DFT results

monoclinic ScCdTlTe$_3$ (P2$_1$/m, no. 11)
functional: r²SCAN+rVV10
first-neighbor distance r(Cd–Te): 2.77 Å
first-neighbor distance r(Sc–Te): 2.88 Å
first-neighbor distance r(Tl–Te): 3.37 Å

Y5AuIn4 (P4/mmm)
functional: r²SCAN
first-neighbor distance r(Y–Au): 3.09 Å
first-neighbor distance r(Y–In): 3.28 Å

monoclinic Sn$_4$Pd$_2$Ba$_3$ (C2/m, no. 12)
functional: r²SCAN
first-neighbor distance r(Pd–Sn): 2.64 Å
first-neighbor distance r(Ba–Sn): 3.61 Å

moganite-type AlPO$_4$
functional: r²SCAN
first-neighbor distance r(P–O): 1.53 Å
first-neighbor distance r(Al–O): 1.74 Å

RbYS2 (R-3m)
functional: r²SCAN+rVV10
first-neighbor distance r(Y–S): 2.76 Å
first-neighbor distance r(Rb–S): 3.30 Å

trigonal MnTl$_2$LiCl$_6$ (P$\bar{3}$m1, no. 164)
functional: r²SCAN+U+rVV10
first-neighbor distance r(Mn–Cl): 2.40 Å
first-neighbor distance r(Li–Cl): 2.50 Å
first-neighbor distance r(Tl–Cl): 3.39 Å

orthorhombic PtCo$_2$CaSi$_2$ (Imma, no. 74)
functional: r²SCAN
first-neighbor distance r(Co–Si): 2.26 Å
first-neighbor distance r(Pt–Si): 2.48 Å
first-neighbor distance r(Ca–Si): 3.00 Å

monoclinic SiBrCl (Cc, no. 9)
functional: r²SCAN+rVV10
first-neighbor distance r(Si–Cl): 2.05 Å
first-neighbor distance r(Si–Br): 2.21 Å

tetragonal RhCoAs (P4/nmm, no. 129)
functional: r²SCAN
first-neighbor distance r(Co–As): 2.32 Å
first-neighbor distance r(Rh–As): 2.37 Å

cubic WEuRa$_2$O$_6$ (Fm$\bar{3}$m, no. 225)
functional: r²SCAN
first-neighbor distance r(W–O): 1.94 Å
first-neighbor distance r(Eu–O): 2.37 Å
first-neighbor distance r(Ra–O): 3.06 Å

LiLaGe (P-62m)
functional: r²SCAN
first-neighbor distance r(Li–Ge): 2.82 Å
first-neighbor distance r(La–Ge): 3.11 Å

SrPd7Bi2P2 (C2/m)
functional: r²SCAN
first-neighbor distance r(Pd–P): 2.28 Å
first-neighbor distance r(Pd–Bi): 2.82 Å
first-neighbor distance r(Sr–Pd): 3.02 Å

Cs3Sr2F7 (I4/mmm)
functional: r²SCAN
first-neighbor distance r(Sr–F): 2.38 Å
first-neighbor distance r(Cs–F): 2.85 Å

cubic Cu$_3$YO$_4$ (Pm$\bar{3}$n, no. 223)
functional: r²SCAN+U
first-neighbor distance r(Cu–O): 1.98 Å
first-neighbor distance r(Y–O): 2.43 Å

orthorhombic CrSrBa$_2$N$_4$ (Pmmn, no. 59)
functional: r²SCAN
first-neighbor distance r(Cr–N): 1.73 Å
first-neighbor distance r(Sr–N): 2.43 Å
first-neighbor distance r(Ba–N): 2.76 Å

AlTi$_3$CN MAX phase (P$\bar{3}$m1, no. 164)
functional: r²SCAN
first-neighbor distance r(Ti–C): 2.06 Å
first-neighbor distance r(Ti–N): 2.06 Å
first-neighbor distance r(Ti–Al): 2.84 Å

orthorhombic Mn$_2$YAsN (Cmcm, no. 63)
functional: r²SCAN
first-neighbor distance r(Mn–N): 1.88 Å
first-neighbor distance r(Mn–As): 2.47 Å
first-neighbor distance r(Y–N): 2.59 Å

C24H22O12P4Rb2 (P-1)
functional: r²SCAN+rVV10
first-neighbor distance r(H–O): 1.02 Å
first-neighbor distance r(H–C): 1.08 Å
d$_{NN}$(C–C): 1.39 Å
first-neighbor distance r(P–O): 1.50 Å
first-neighbor distance r(Rb–O): 2.84 Å

C15 Ru$_2$Th
functional: r²SCAN
d$_{NN}$(Ru–Ru): 2.70 Å
first-neighbor distance r(Th–Ru): 3.17 Å

tetragonal SnRhBaGe$_2$ (I4mm, no. 107)
functional: r²SCAN
first-neighbor distance r(Rh–Ge): 2.51 Å
first-neighbor distance r(Rh–Sn): 2.66 Å
first-neighbor distance r(Ba–Sn): 3.46 Å

tetragonal Al$_2$PdHf (P4/mmm, no. 123)
functional: r²SCAN
first-neighbor distance r(Pd–Al): 2.63 Å
first-neighbor distance r(Hf–Al): 2.95 Å

orthorhombic CuPd$_{14}$Mg (Amm2, no. 38)
functional: r²SCAN
first-neighbor distance r(Pd–Cu): 2.71 Å
first-neighbor distance r(Mg–Pd): 2.72 Å
d$_{NN}$(Pd–Pd): 2.73 Å

FeRuIr2 (P4/mmm)
functional: r²SCAN
first-neighbor distance r(Fe–Ir): 2.63 Å
first-neighbor distance r(Ru–Ir): 2.69 Å

tetragonal GaNiV$_2$ (P4/mmm, no. 123)
functional: r²SCAN
first-neighbor distance r(Ni–Ga): 2.51 Å
d$_{NN}$(V–V): 2.51 Å

monoclinic PaRb$_2$Cl$_4$F$_2$ (C2/m, no. 12)
functional: r²SCAN+rVV10
first-neighbor distance r(Pa–F): 2.11 Å
first-neighbor distance r(Pa–Cl): 2.69 Å
first-neighbor distance r(Rb–F): 2.82 Å

CoPd3 (P63/mmc)
functional: r²SCAN
d$_{NN}$(Pd–Pd): 2.68 Å
first-neighbor distance r(Co–Pd): 2.70 Å

hexagonal Sc$_{10}$As$_3$P$_3$ (P$\bar{6}$2m, no. 189)
functional: r²SCAN
first-neighbor distance r(Sc–P): 2.63 Å
first-neighbor distance r(Sc–As): 2.66 Å
d$_{NN}$(Sc–Sc): 2.76 Å

orthorhombic Dy$_3$S$_2$Cl$_5$ (Pnma, no. 62)
functional: r²SCAN
first-neighbor distance r(Dy–Cl): 2.70 Å
first-neighbor distance r(Dy–S): 2.71 Å

orthorhombic La$_4$SbNSe$_2$ (Cmcm, no. 63)
functional: r²SCAN+rVV10
first-neighbor distance r(La–N): 2.29 Å
first-neighbor distance r(La–Se): 3.01 Å
first-neighbor distance r(La–Sb): 3.34 Å

monoclinic ZnHgCsCl$_5$ (C2/c, no. 15)
functional: r²SCAN+rVV10
first-neighbor distance r(Zn–Cl): 2.27 Å
first-neighbor distance r(Hg–Cl): 2.48 Å
first-neighbor distance r(Cs–Cl): 3.34 Å

ZrGeSe3S (Cmc21, orthorhombic)
functional: r²SCAN+rVV10
first-neighbor distance r(Se–S): 2.23 Å
first-neighbor distance r(Ge–Se): 2.45 Å
first-neighbor distance r(Zr–S): 2.63 Å

tetragonal PdCs$_2$Br$_4$Cl$_2$ (I4/mmm, no. 139)
functional: r²SCAN+rVV10
first-neighbor distance r(Pd–Cl): 2.34 Å
first-neighbor distance r(Pd–Br): 2.49 Å
first-neighbor distance r(Cs–Cl): 3.66 Å